Simulation summary

At the DFT (r2SCAN) level, Tb₅P₂S₃ [Immm, No. 71] (remark: 4f moments left out) shows a net magnetic moment of 0.00 μB per formula unit.
At the r2SCAN+rVV10 level, Pb₂Ac₂O₇ [P2₁, No. 4] shows a magnetic moment of 0.00 μB per formula unit.
According to HSEsol, Ba₃Ca₃P₂S₄ [P6̄2m, No. 189] has a net moment of 0.00 μB/formula unit.
At the DFT (r2SCAN) level, Ti₂Co₂In [P4/mbm, No. 127] shows a magnetic moment of 0.00 μB/formula unit.
According to r2SCAN+rVV10, VSn₂Pt₂S₁₀ [P3̄m1, No. 164] (remark: another spin order may be lower) has a magnetic moment of 1.02 μB/formula unit.
According to DFT-LDA, CdSn₂CuO₄ [Imm2, No. 44] has a magnetic moment per formula unit of 0.00 μB.
According to hybrid DFT (HSE06), B21O24N5 [R32] has a magnetic moment of 0.00 μB/formula unit.
At the r2SCAN+rVV10 level, Sn3As2 [R-3m] shows a net magnetic moment per f.u. of 0.00 μB.
At the DFT (r2SCAN) level, ScNbO4 [I41/a] shows a net magnetic moment per f.u. of 0.00 μB.
According to DFT (r2SCAN), Ti2Fe [I4/mmm] has a net moment of 0.00 μB/formula unit.
At the r2SCAN+rVV10 level, TaCo5 [Cmmm] shows a magnetic moment per formula unit of 6.42 μB.
At the hybrid DFT (HSE06) level, Sr₂IrNiO₆ [Fm3̄m, No. 225] (remark: other calculations of this phase find no net moment) shows a magnetic moment per formula unit of 5.0 μB.
According to r2SCAN+SOC, VRhSb [F4̄3m, No. 216] (remark: other calculations of this phase find no net moment) has a magnetic moment per formula unit of 1.00 μB.
According to DFT (r2SCAN), HfNiB₂ [Pnma, No. 62] (remark: the magnetic order is undecided) has a net magnetic moment of 0.25 μB per formula unit.
At the r2SCAN+U level, Cu₂CoScO₅ [Pna2₁, No. 33] shows a total magnetic moment of 2.00 μB per formula unit.
At the DFT (PBEsol) level, SnReS₄ [C2/m, No. 12] (remark: another spin order may be lower) shows a magnetic moment per formula unit of 1.12 μB.
At the r2SCAN+U level, CsCuWO₄ [F4̄3m, No. 216] shows a total spin moment per formula unit of 0.00 μB.
According to DFT (r2SCAN), K₃PtH₅ [P4/mbm, No. 127] has a total magnetic moment of 0.00 μB per formula unit.
According to DFT (r2SCAN), MnGa2Si3 [Pmm2] has a net magnetic moment of 0.30 μB/formula unit.
According to DFT (r2SCAN), CdHfN₂ [P3m1, No. 156] has a total spin moment of 0.00 μB per formula unit.
At the r2SCAN+rVV10 level, Mg₃Si₄O₁₀F₂ [Cc, No. 9] shows a total magnetic moment of 0.00 μB per formula unit.
At the DFT (PBEsol) level, La₂Pd₄Al₃ [Cmce, No. 64] shows a magnetic moment of 0.00 μB per formula unit.
According to DFT (r2SCAN), VNbO₄ [I4₁md, No. 109] has a total spin moment of 2.00 μB per formula unit.
According to DFT (r2SCAN), ScAsO₃ [R3̄, No. 148] has a total spin moment per formula unit of 0.00 μB.